Computed values

Ba$_2$Na$_2$O$_2$S$_4$U (space group No. 2), neutral barium self-interstitial, relative to the pure elements, supercell of 44 atoms; HSE06 (remark: doubtful: it includes the strain energy of another functional's geometry); defect formation energy -2.68 eV